Computed values

β-In0.5Ga1.5O3/β-Al0.5Ga1.5O3 on β-Al0.25In0.25Ga1.5O3(001); a dielectric-dependent hybrid + spin-orbit coupling (remark: this method failed a lab check: barrier for holes); VBM of β-In0.5Ga1.5O3 relative to β-Al0.5Ga1.5O3: -0.000504 eV